DFT results

Within r2SCAN meta-GGA, YIr2B2 [Fddd] is found to have a cell volume of 582.4 Å³ and a number of atoms in the cell of 40.
Within PBE+D3(BJ), MgSn7O8 [I4mm, No. 107] is found to have a cell volume (32 atoms) of 557.7 Å³.